formula  symmetry  functional  remark  result
PtZrS₄  #164  PBE+D3(BJ)  -  unit-cell volume 234.7 Å³; number of atoms in the cell 12
Ba₄Cd₃Cr₂As₆  #63  DFT (PBE)  -  unit-cell volume (Z = 4) 1662 Å³
SrGa₄O₇  #15  r2SCAN meta-GGA  -  unit-cell volume (Z = 4) 683.0 Å³; volume per atom 14.23 Å³
Cu₂PtNiAl₄  #74  r2SCAN+rVV10  -  unit-cell volume (32 atoms) 413.7 Å³; volume per atom 12.93 Å³
α-NaFeO₂  -  r2SCAN+U+rVV10  -  unit-cell volume (hexagonal axes) 126.1 Å³; number of atoms in the cell 12
Hf3ZrO8  I-42m  r2SCAN meta-GGA  -  unit-cell volume 267.4 Å³; number of formula units Z 2
Cs₃Sc(AsO₄)₂  #164  r2SCAN meta-GGA  -  unit-cell volume (14 atoms) 250.7 Å³
Nb₂Fe₃Pt₃  #47  DFT (PBEsol)  -  unit-cell volume 109.8 Å³; number of formula units Z 1
CuInSb  #11  DFT (PBEsol)  -  unit-cell volume 128.6 Å³; number of formula units Z 2
Zn₂CdO₃  #36  PBEsol+D3  -  unit-cell volume 311.0 Å³; number of atoms in the cell 24
MgSnSeTe  #123  DFT (PBE)  -  unit-cell volume (4 atoms) 109.3 Å³
tetragonal K₂SnCl₆  -  DFT (PBE)  -  unit-cell volume (Z = 2) 546.2 Å³
SrZrO₃  #38  rigid-ion Morse (force field)  doubtful  unit-cell volume (10 atoms) 143.8 Å³; volume per atom 14.38 Å³
LiNdBi  #62  r2SCAN+rVV10  -  unit-cell volume (Z = 4) 305.9 Å³; volume per atom 25.49 Å³
InZr2Se4  P2/m  r2SCAN meta-GGA  -  unit-cell volume 200.1 Å³; number of formula units Z 1; volume per atom 28.59 Å³
Ti2CN  C2/m  CHGNet 0.3.0 (machine-learned potential)  -  unit-cell volume 157.9 Å³; number of atoms in the cell 16